Simulation summary

crystal	symmetry	functional	result
ZnAu3Mn2	Cmmm	r²SCAN	total magnetic moment per atom 0.74 μB per atom
RbSc2Cl6	C2/m	r2SCAN+rVV10	conduction-band effective mass 5.80 m_0